Computed values

r²SCAN+rVV10 gives Ce2 Hf1 P6 Sr3 [C2/m] a mean net atomic charge of Sr from Bader analysis of 1.42 e, a mean net atomic charge of Ce from Bader analysis of 1.71 e, a mean net atomic charge of Hf from Bader analysis of 1.98 e and a mean net atomic charge of P from Bader analysis of -1.61 e. Boltzmann equation in r²SCAN gives Ba1 Ga1 La1 O4 [P2_12_12_1] a relative coherence contribution to the lattice thermal conductivity at 300 K (BTE, r2SCAN) of 21.25 %, a r2SCAN Boltzmann-transport lattice thermal conductivity anisotropy (highest/lowest direction) at 300 K of 1.04, a r2SCAN phonon thermal conductivity κph in the direction of poorest heat conduction at 300 K of 2.01 W/(m K), a mean ratio of phonon line width to phonon frequency at 300 K (DFT-BTE, r2SCAN) of 3.14 % and a lattice thermal conductivity (κxx + κyy + κzz)/3 at 300 K (r2SCAN, BTE) of 2.05 W/(m K). SOGGA gives the Ni_Cu defect in Cs1 Cu4 S3 [P4/mmm] (1 of 16 replaced) (remark: doubtful: it includes the strain energy of another functional's geometry) a substitution energy of 0.11 eV. r2SCAN meta-GGA predicts that C2 In2 Nb1 Ti3 [P3m1] has an average interband contribution to Im(ε) in the 800–2500 nm range of 32.